tetragonal CuAl3P2Te2 (No. 115)
functional: PET-OMat-S+D3(BJ) (machine-learned potential)
remark: without LO-TO splitting
highest zone-center phonon frequency: 423 cm⁻¹

orthorhombic CaTeO4 (No. 60)
functional: DFT (r2SCAN)
vibrational free energy (50 K): 71 meV/atom
vibrational free energy (100 K): 69 meV/atom
vibrational free energy (200 K): 61 meV/atom
vibrational free energy (298 K): 45 meV/atom
vibrational free energy (600 K): -38 meV/atom
vibrational free energy (1000 K): -202 meV/atom

orthorhombic Mg2AgIn (No. 25)
functional: DFT (r2SCAN)
interband ε2 (0.5 eV): 72
interband ε2 (0.75 eV): 73
interband ε2 (1 eV): 57
interband ε2 (1.25 eV): 46
interband ε2 (1.5 eV): 43
interband ε2 (2 eV): 22

crystalline Hf3VC4/a-HfO2 stack, with 7 O/nm² at the interface
functional: DFT (r2SCAN)
remark: a learned potential made the glass
work function of the parted electrode: 5.174 eV

orthorhombic Ti3VC4 (No. 65)
functional: DFT (r2SCAN)
mean linear thermal expansion (100 K): 2.2 ppm/K
mean linear thermal expansion (200 K): 5.1 ppm/K
mean linear thermal expansion (300 K): 6.8 ppm/K
mean linear thermal expansion (400 K): 7.7 ppm/K
mean linear thermal expansion (500 K): 8.2 ppm/K
mean linear thermal expansion (700 K): 8.7 ppm/K

rhombohedral Hf3Ti2Al3 (No. 166)
functional: DFT (r2SCAN)
bulk modulus: 116 GPa

R-3 CaSnO3(01-12) on I-42d CuGaS2(101)
functional: r²SCAN+rVV10 with HSE06 band edges
valence offset (film less substrate): -2.68 eV
conduction offset (film less substrate): -0.0581 eV

orthorhombic Ca3Ag2 (No. 71)
functional: DFT (r2SCAN)
mean Bader charge (Ca): 1.26 e
mean Bader charge (Ag): -1.89 e

monoclinic AuGaSn3 (No. 15)
functional: DFT (r2SCAN)
formation energy: 0.03 eV per atom

CeSn3 (Pm-3m)
functional: HSEsol
remark: in its own antiferromagnetic order
net magnetic moment: 0.00 μB per atom

Ti4O5(001) [I4/m]/PtCoO2(01-12) [R-3m] stack
functional: r²SCAN+rVV10
work of separation: 2.95 J/m²
shortest distance across: 1.95 Å
contact potential: -2.87 eV

rhombohedral LaAg3S3 (No. 148)
functional: hybrid DFT (HSE06)
calculated least direct gap: 2.25 eV
calculated band gap with spin-orbit coupling: 2.23 eV

monoclinic Ba6IrO2 (No. 12)
functional: r²SCAN+rVV10
bulk modulus: 11 GPa

monoclinic Sr4GaBi (No. 15)
functional: hybrid DFT (HSE06)
remark: doubtful: it includes the strain energy of another functional's geometry
formation energy: -0.55 eV per atom

Ti3Ta4W12Ru4Os4Sn3 (Cmmm)
functional: r²SCAN, with independent particles
film's extinction coefficient k at 248 nm: 2.94
film's refractive index n at 248 nm: 2.76

orthorhombic Co2MnO5(OH) (No. 31)
functional: DFT (r2SCAN)
formation energy: -1.39 eV per atom

monoclinic TmCuW2O8 (No. 13)
functional: DFT (r2SCAN)
distance to the next valence band: 0.18 eV

La2PuTaN5 (Cmc21)
functional: hybrid DFT (HSE06)
calculated band gap: 1.22 eV

rhombohedral Zn2Sc3AlO8 (No. 166)
functional: DFT (r2SCAN)
formation energy: -3.11 eV per atom

orthorhombic Y3Co2In3 (No. 38)
functional: DFT (r2SCAN)
mean Bader charge (Y): 1.52 e
mean Bader charge (Co): -1.15 e
mean Bader charge (In): -0.76 e

Y2MgPd9 (P4/mmm)
functional: DFT (r2SCAN)
interband ε2 (0.5 eV): 41
interband ε2 (0.75 eV): 27
interband ε2 (1 eV): 19
interband ε2 (1.25 eV): 11
interband ε2 (1.5 eV): 13
interband ε2 (2 eV): 15

monoclinic KLiPbS2 (No. 12)
functional: r²SCAN+rVV10
energy above hull: 41 meV/atom
cohesive energy: 3.47 eV/atom
density: 4.05 g/cm³
formation energy with spin-orbit coupling: -1.072 eV/atom

orthorhombic CuCl2 (No. 62)
functional: r²SCAN+rVV10
net magnetic moment: 0.00 μB per atom

tetragonal YAgCr2O8 (No. 119), at 300 K
functional: DFT (r2SCAN)
lattice thermal conductivity: 2.1 W/(m K)
isotopically pure lattice thermal conductivity: 2.1 W/(m K)
lattice thermal conductivity in 100 nm grains: 1.9 W/(m K)
lattice thermal diffusivity: 0.91 mm²/s
isochoric heat capacity: 2.32 MJ/(m³ K)
heat capacity weighted anharmonic linewidth percent of frequency: 5.0